Calculated properties

Task: estimate the HSE06+BSE result for CsAgHfF6 in P312 (+4.5% shear strain between [1-100] and [11-20]).
Answer: binding energy of the lowest direct exciton 3.213 eV

Q: What does G0W0+BSE give for Sr2Ti3O8 in C2/m?
A: The binding energy of the lowest direct exciton is 0.998 eV, the energy of the lowest bright exciton is 4.072 eV and the refractive index at 589 nm with excitons is 2.134.

Q: What does HSE06+BSE give for Cs2HfF4Br2 in C2/m (+3% biaxial strain in the (001) plane, other dimensions held)?
A: The binding energy of the lowest direct exciton is 1.990 eV, the energy of the lowest bright exciton is 4.538 eV and the refractive index at 589 nm with excitons is 1.695.

Task: estimate the HSE06+BSE result for BaCN2 in C2/m.
Answer: binding energy of the lowest direct exciton 0.738 eV and refractive index at 589 nm with excitons 1.939

Q: What does HSE06+BSE give for LaFCl2 in P63/mmc (remark: doubtful)?
A: The binding energy of the lowest direct exciton is 1.415 eV, the energy of the lowest bright exciton is 4.796 eV and the refractive index at 589 nm with excitons is 1.854.

Q: What does HSE06+BSE give for rhombohedral MgCN2 in #166 (ε_[0001] = +3%, uniaxial)?
A: The binding energy of the lowest direct exciton is 1.743 eV and the refractive index at 589 nm with excitons is 1.923.

Q: What does HSE06+BSE give for orthorhombic strontium gallium fluoride SrGaF5 in #71?
A: The binding energy of the lowest direct exciton is 2.098 eV, the energy of the lowest bright exciton is 6.415 eV and the refractive index at 589 nm with excitons is 1.484.

Task: estimate the G0W0+BSE result for trigonal LaYCN2O2 in #156 (under 10 GPa pressure) (remark: doubtful).
Answer: binding energy of the lowest direct exciton 0.758 eV and refractive index at 589 nm with excitons 2.124

In experiments on ZnWO4 (P2/c), the refractive index is 2.2.
Q: What does HSE06+BSE give for triclinic zinc tungsten oxide ZnWO4 in #2?
A: The binding energy of the lowest direct exciton is 0.543 eV, the energy of the lowest bright exciton is 3.824 eV and the refractive index at 589 nm with excitons is 2.316.

Q: What does G0W0+BSE give for NaLi2WO3F3 in R3?
A: The binding energy of the lowest direct exciton is 3.152 eV, the energy of the lowest bright exciton is 5.834 eV and the refractive index at 589 nm with excitons is 1.666.

Task: estimate the HSE06+BSE result for tetragonal NaCsSeO4 in #82.
Answer: binding energy of the lowest direct exciton 2.753 eV, energy of the lowest bright exciton 4.654 eV and refractive index at 589 nm with excitons 1.567

Q: What does G0W0+BSE give for orthorhombic potassium lithium fluoride KLi2F3 in #71 ((010)-plane biaxial strain: +1.6%)?
A: The binding energy of the lowest direct exciton is 1.759 eV, the energy of the lowest bright exciton is 9.963 eV and the refractive index at 589 nm with excitons is 1.409.

Q: What does HSE06+BSE give for tetragonal Li4OBr2 in #139 ((110)-plane biaxial strain: +2%)?
A: The binding energy of the lowest direct exciton is 0.514 eV, the energy of the lowest bright exciton is 5.547 eV and the refractive index at 589 nm with excitons is 1.985.

Task: estimate the HSE06+BSE result for tetragonal bismuth niobium oxide BiNbO4 in #88.
Answer: binding energy of the lowest direct exciton 0.394 eV, energy of the lowest bright exciton 3.849 eV and refractive index at 589 nm with excitons 2.539

Q: What does HSE06+BSE give for monoclinic C3H9ClSi in #11 (+1.8% shear, axes [001] and [010])?
A: The binding energy of the lowest direct exciton is 1.548 eV, the energy of the lowest bright exciton is 6.095 eV and the refractive index at 589 nm with excitons is 1.668.

Q: What does HSE06+BSE give for rhombohedral lithium scandium niobium oxide LiSc2NbO6 in #146?
A: The binding energy of the lowest direct exciton is 1.141 eV, the energy of the lowest bright exciton is 4.695 eV and the refractive index at 589 nm with excitons is 2.199.